Calculated properties

Within DFT (r2SCAN), Ca2 Hf1 O4 in Pbam is found to have a share of the positive part of the expansion at 300 K that modes with a negative Grüneisen parameter cancel, by r2SCAN of 0.00 %, a mean linear thermal expansion at 300 K in the full quasi-harmonic approximation by r2SCAN of 10.5 10⁻⁶/K and a thermal pressure coefficient from 300 to 1000 K by r2SCAN of 4.46 MPa/K.